According to r2SCAN+rVV10, CrNbSe5 (P21/m) has an exfoliation energy of 27.4 meV/Å².
According to HSE06, N on O's site in InGaZnO4 (P2/m) (an ordered alloy) (remark: N_O(+4) may not be converged) has a net spin magnetic moment ms at defect charge +4 of 1 μB.
In the lab, Tl3PS4 (Pnma) shows a band gap of 2.2 eV (from P K emission and absorption edges, error 0.3 eV, X-ray emission and absorption). At the vdW-DF3-opt2 level, Tl3PS4 (Pnma) shows a calculated band-gap energy of 1.8 eV.
At the r2SCAN+rVV10 level, Sn3Se3S (Cmcm) shows a ħω_p (intraband, unscreened) of 3.37 eV, a minimum unscreened plasma energy over polarizations of 2.79 eV, an energy of the lowest-lying plasmon of 16.44 eV, an αs (opaque sample) of 54 %, a T_vis of a 10 nm film of 27 % and a width of the hyperbolic frequency range of 0.00 eV.
According to r2SCAN, CaGeSeO6 (P-31c) (at 300 K) has an a-axis lattice thermal conductivity of 16 W/(m·K), a LTC along the b-axis of 16 W/(m·K) and a lattice part of the thermal conductivity along c of 6.5 W/(m·K).
At the r2SCAN+rVV10 level, the potassium protactinium chloride K2PaCl6 (C2/m) shows an average volume per atom of 30 Å^3/atom.
At the r2SCAN and r2SCAN+rVV10 level, 1T-PtS2 shows a highest LO frequency of the IR-active modes of 328 cm⁻¹.
According to r2SCAN, the yttrium scandium silicide YSc2Si4 (Immm) has a lowest q = 0 optical phonon frequency ν_opt (minus sign if imaginary) of 120.0 cm⁻¹.